Compound; Space group; Method; Minimum distance from Pd to its nearest neighbors [Å]; Longest center-to-vertex distance in the Pd coordination polyhedron [Å]
Ag3Pd2Sn; #5; DFT-r2SCAN; 2.787; 2.955